{"compound": "U3RbCs4O12", "space_group": "Im-3m, #229", "method": "r²SCAN", "U 5f orbital occupancy per atom": 2.6, "centre of gravity of the occupied U 5f states with respect to the Fermi energy [eV]": -1.86, "O 2p orbital occupancy per atom": 4.6, "centre of gravity of the occupied O 2p states with respect to the Fermi energy [eV]": -2.02}